Calculations on the (100) BaCu2Sb2 surface (P4/nmm) (4.6 Å thick layer) with r2SCAN+SOC yield a work function of 3.64 eV. With r2SCAN+rVV10 with HSE06 band edges, we obtain for orthorhombic PdS2 (001) covered by tetragonal Nb3Si2 (100) (remark: this method failed a lab check: a barrier's change between two metals on one substrate) a φBn of 0.50 eV and a φBp of 0.41 eV.